Computed values

| Formula | Space group | Functional | Result |
|---|---|---|---|
| Pd₃S₂ | #155 | DFT-r2SCAN | cell volume V (hexagonal axes) 257.6 Å³; number of formula units Z 3 |
| LaAl | #63 | BEEF-vdW | cell volume V 425.9 Å³; number of atoms in the cell 16; volume per atom 26.62 Å³ |
| 2H-WTe₂ | - | r2SCAN+rVV10 | cell volume V 154.1 Å³; number of formula units Z 2; volume per atom 25.69 Å³ |
| HgTe | #216 | SCAN | cell volume V 273.3 Å³; number of formula units Z 4; volume per atom 34.17 Å³ |
| rock-salt LaAs | Fm-3m | SevenNet-0 (machine-learned potential) | cell volume V 236.0 Å³; number of atoms in the cell 8 |
| CsZnP | #129 | DFT-r2SCAN | cell volume V 161.5 Å³; number of formula units Z 2 |
| C14 ZrAl₂ | - | r2SCAN0 | cell volume V (12 atoms) 209.4 Å³; volume per atom 17.45 Å³ |
| SiGe₅P₈ | #6 | DFT-r2SCAN | cell volume V 318.5 Å³; number of formula units Z 1; volume per atom 22.75 Å³ |